Simulation summary

Pd4Fe3Pt5Co4Ni4 in I4mm was studied in r²SCAN (remark: doubtful: it includes the strain energy of another functional's geometry), where its mixing energy relative to PdFe2CoNi and PdPt2CoNi in the P4mm structure equals 14.02 meV/atom.